Simulation summary

crystal & space group & case & method & result \\
\hline
Al1 Mg1 & #65 & on the lattice of MgZn & r²SCAN & average nearest-neighbour interatomic distance 2.776 angstrom; average Al-site bond length (11 nearest neighbors) 2.882 angstrom \\
Cu7 W1 & #225 & on the lattice of WCo7 & GGA-PBEsol & average nearest-neighbour interatomic distance 2.487 angstrom; average Cu-site bond length (12 nearest neighbors) 2.487 angstrom \\
CoPdSi & F-43m & on the lattice of IrPdSi & r²SCAN & average nearest-neighbour interatomic distance 2.437 angstrom; average Co-site bond length (4 nearest neighbors) 2.437 angstrom \\
C7 Si2 Ta5 & #160 & on the lattice of Ge5Si2C7 & r²SCAN+rVV10 & average nearest-neighbour interatomic distance 1.889 angstrom; average Ta-site bond length (first coordination sphere) 2.718 angstrom \\
Ge2 La2 Se1 & #166 & +0.75% shear strain between [0001] and [11-20] & r²SCAN & average nearest-neighbour interatomic distance 2.891 angstrom; distance from lanthanum to the closest atom in its first coordination shell 3.136 angstrom; longest La–neighbour distance in the first coordination sphere 3.359 angstrom \\
Al4N3P & Pm & +3% biaxial strain in the (001) plane, other dimensions held & HSE & average nearest-neighbour interatomic distance 1.977 angstrom; distance from aluminum to the closest atom in its first coordination shell 1.877 angstrom; longest Al–neighbour distance in the first coordination sphere 2.039 angstrom \\
Ba2 Br6 Rb1 Tl1 & #146 & on the lattice of KTlBa2Br6 & r²SCAN & average nearest-neighbour interatomic distance 3.208 angstrom; average Rb-site bond length (6 nearest neighbors) 3.421 angstrom \\
Bi1 Fr1 Zn1 & - & (11$\bar{2}$0) thin film, about 9 Å thick, with As for the outermost Bi & GGA-PBEsol & average nearest-neighbour interatomic distance 2.807 angstrom; thickness between the outermost atoms 7.512 angstrom; minimum distance d$_{min}$ from a substitution site to any atom in the rest of the slab 2.308 angstrom \\
vanadium pentoxide & #55 & on the lattice of Ta2O5 & r²SCAN & average nearest-neighbour interatomic distance 1.719 angstrom; average V-site bond length (5 nearest neighbors) 1.865 angstrom \\
FeCo3Pd2 & P-3m1 & (10-10) surface, 6.8 Å film & r²SCAN & average nearest-neighbour interatomic distance 2.431 angstrom; film thickness (nucleus to nucleus) 6.305 angstrom; smallest interatomic separation 2.344 angstrom \\
(010)-oriented Hf1 N2 Ti1 Zr2 surface & #38 & 3.8 Å film & GGA-PBEsol & average nearest-neighbour interatomic distance 2.129 angstrom; film thickness (nucleus to nucleus) 2.856 angstrom; smallest interatomic separation 2.092 angstrom \\
Cd1 In4 P4 S1 & #160 & +2% biaxial strain in the (0001) plane, other dimensions held & HSE & average nearest-neighbour interatomic distance 2.563 angstrom; distance from indium to the closest atom in its first coordination shell 2.518 angstrom; longest In–neighbour distance in the first coordination sphere 2.596 angstrom \\
Cs1 S3 Sn1 & - & (110) thin film, about 7 Å thick, with O for the outermost S & GGA-PBEsol & average nearest-neighbour interatomic distance 2.380 angstrom; thickness between the outermost atoms 4.950 angstrom; minimum distance d$_{min}$ from a substitution site to any atom in the rest of the slab 2.016 angstrom \\
(100)-oriented Nb2 Ru5 Ta1 surface & #55 & 13.5 Å film & r²SCAN & average nearest-neighbour interatomic distance 2.574 angstrom; film thickness (nucleus to nucleus) 12.41 angstrom; smallest interatomic separation 2.414 angstrom \\
Ag1 In1 Se1 & #63 & on the lattice of KInSe & GGA-PBEsol & average nearest-neighbour interatomic distance 2.677 angstrom; average Ag-site bond length (14 nearest neighbors) 3.643 angstrom \\
(110)-oriented Ni4 Zn1 surface & #87 & 11.8 Å film & r²SCAN & average nearest-neighbour interatomic distance 2.415 angstrom; film thickness (nucleus to nucleus) 10.74 angstrom; smallest interatomic separation 2.353 angstrom \\